Computed values

We ran r2SCAN with HSE06 band edges on a Zr atom occupying an Y lattice site in RuYNaH6 (F-43m) and found that its N_unpaired (q = +1) is 0.00 and its N_unpaired (q = 0) is 1.

When CuAuSb (P2_13) is calculated with GGA-PBEsol, the density of states within about 0.4 eV of the Fermi energy is 0.413 states/eV per atom.

When NiLaSi2 (Cmmm) is calculated with r²SCAN, the average Bader volume per La atom is 20.7 Å3, the average Bader volume per Ni atom is 13.9 Å3 and the average Bader volume per Si atom is 18.9 Å3.

When PtMgSr (P4/nmm) is calculated with r²SCAN, the elastic tensor component C11 is 86.8 GPa, the elastic tensor component C12 is 33.0 GPa, the elastic tensor component C13 is 41.6 GPa, the elastic tensor component C33 is 67.4 GPa, the elastic tensor component C44 is 32.9 GPa and the elastic tensor component C66 is 28.5 GPa.

We ran r2SCAN+rVV10 on LiTlNpBr5 (C2/c) and found that its Js is 0.17 T.

We ran r2SCAN + spin-orbit coupling on Co3VNb2 (P6_3/mmc) and found that its μ_orb of V (spins ∥ a) is -0.007 μ_B, its μ_orb of Co (spins ∥ a) is 0.053 μ_B, its Nb orbital moment for magnetization along [120] is 0.000 μ_B, its V orbital moment for magnetization along [120] is -0.008 μ_B and its Co orbital moment for magnetization along [120] is 0.049 μ_B.

We ran r²SCAN on Hf3Se4 (C2/m) and found that its volume-normalised absorption cross-section of a small spherical particle in water over 400–700 nm is 16 μm²/μm³ and its volume-normalised absorption cross-section of a small spherical particle in water over 700–1350 nm is 8.1 μm²/μm³.

We ran PET-MAD-S 1.6 (machine-learned potential) on Zn3Rh4P (I4/mmm) and found that its formation energy per atom is -0.5 eV per atom.

When Fe2Sc5Te2 (Cmcm) is calculated with r²SCAN, the Sc 3d orbital occupancy per atom is 1.9, the normalized first moment of the occupied Sc 3d projected density of states about EF is -1.69 eV, the Fe 3d orbital occupancy per atom is 6.9, the normalized first moment of the occupied Fe 3d projected density of states about EF is -2.15 eV, the Te 5s orbital occupancy per atom is 1.7 and the normalized first moment of the occupied Te 5s projected density of states about EF is -12.38 eV.

When a Si vacancy neighboring F at an interstitial site in zinc blende Si0.5Ge0.5 (ordered alloy) is calculated with HSE (remark: v_Si–F_i(+1) can rearrange into a lower defect; F_i(+1) can rearrange into a lower defect; F_i can rearrange into a lower defect), the binding energy (EF at the VBM, positive if bound) is 1.51 eV.

We ran r2SCAN+rVV10 on C11H15FN2O5 (C2) and found that its fluorine electric field gradient (Vzz) is 28.8 ×10²¹ V/m² and its EFG asymmetry parameter η at the F site is 0.10.

We ran HSE on Al9Mo2Nb (Fmmm) and found that its calculated energy gap is 0.0 eV.

We ran r²SCAN on Ga4AgCu3Y2 (P-4m2) and found that its DOS at EF is 0.44 per eV per atom.

We ran r²SCAN on KCoIO6 (P312) and found that its spacing between the uppermost valence band and the next one of like spin is 0.00 eV.

When CaRhCuGe2 (I-4m2) is calculated with r²SCAN, the copper electric field gradient (Vzz) is 1.99 ×10²¹ V/m², the EFG asymmetry parameter η at the Cu site is 0.00, the Cu quadrupolar coupling constant CQ (absolute value) is 10.6 MHz, the Cu NQR frequency ν_NQR (highest line) is 5.29 MHz, the germanium electric field gradient (Vzz) is -5.81 ×10²¹ V/m² and the EFG asymmetry parameter η at the Ge site is 0.99.

We ran r²SCAN on RhZrHf (Cmcm) and found that its interband ε2 at 0.5 eV is 78, its interband ε2 at 0.75 eV is 51, its interband ε2 at 1 eV is 30, its interband ε2 at 1.25 eV is 23, its interband ε2 at 1.5 eV is 25 and its interband ε2 at 2 eV is 27.

When SnMg2SrGe (I4mm) is calculated with r²SCAN, the electronic density of states N(EF) with SO coupling is 0.25 per eV per atom.

When RhSrCl6 (R-3m) is calculated with AM05, the net spin moment is 0.1 μB per atom.

When an Y vacancy in Y2TeSe2 (Immm) (growth conditions giving the lowest defect formation energy) is calculated with r2SCAN+rVV10 with HSE06 band edges, the energy of formation for net charge -3 with the electron chemical potential at the VBM is 6.01 eV.

We ran Boltzmann equation in the hybrid HSE06 on BeLi2SiS4 (I-4) and found that its fractional contribution of the wave-like channel to κph at T = 300 K (BTE, HSE06 force constants) is 0.80 %, its ratio of κL along the most conductive direction to that along the least conductive at 300 K (Boltzmann transport, HSE06) is 1.08, its κL along the lowest-κ direction at 300 K (HSE06, BTE) is 15.53 W/mK, its phonon ⟨Γ/ω⟩ at 300 K (HSE06, BTE) is 0.93 % and its directionally averaged HSE06 κL at 300 K is 16.0 W/mK.

We ran r²SCAN on Al2Ga7Mg2 (P-1) and found that its Ga 4s orbital occupancy per atom is 1.2, its normalized first moment of the occupied Ga 4s projected density of states about EF is -6.12 eV, its Ga 4p orbital occupancy per atom is 2.2, its normalized first moment of the occupied Ga 4p projected density of states about EF is -3.68 eV, its Al 3p orbital occupancy per atom is 2.0 and its normalized first moment of the occupied Al 3p projected density of states about EF is -4.44 eV.

When AgLaBaTe3 (P2_1/m) is calculated with r2SCAN+rVV10, the Pugh ratio (K/G) is 1.91, the compressional wave velocity is 3.16 km s⁻¹, the S-wave velocity VS is 1.75 km s⁻¹, the average sound velocity is 1.95 km s⁻¹, the Debye temperature is 177 K and the minimum lattice thermal conductivity is 0.34 W/mK.

When Zn2Au4Ag5 (P2/m) is calculated with r²SCAN, the formation energy per atom is -0.1 eV per atom.

When HfSc2B6 (R-3m) is calculated with r2SCAN+rVV10, the bulk modulus B is 219 GPa.